DFT results

[HSE06] Ca2CrF6 (space group P21/c): calculated band gap = 3.98 eV